Calculated properties

Formula & Symmetry & Theory & Result \\
\hline
Cs2BaCl4 & I-42d & r2SCAN+rVV10 & unit cell volume (Z = 4) 938.8 Å³ \\
monoclinic ZrS2 & P21/c & LDA & unit cell volume (Z = 4) 229.3 Å³; volume per atom 19.11 Å³ \\
tetragonal Hg2Pb3S4Se & I-4m2 & PET-OMat-S (machine-learned potential) & unit cell volume (20 atoms) 664.9 Å³ \\
tetragonal Al2CaSb & P4/mmm & r2SCAN+SOC & unit cell volume (4 atoms) 90.07 Å³ \\
monoclinic NbBr5 & C2/m & r2SCAN+D4 & unit cell volume (24 atoms) 763.0 Å³ \\
orthorhombic CoReSi & Imma & r2SCAN & cell volume (Z = 4) 138.8 Å³ \\
CsCa2W2ReO12 & C2/c & r2SCAN & unit-cell volume 1089 Å³; number of formula units Z 4 \\
monoclinic KLi2O3H3 & P21/m & r2SCAN+rVV10 & cell volume (Z = 2) 165.4 Å³; volume per atom 9.190 Å³ \\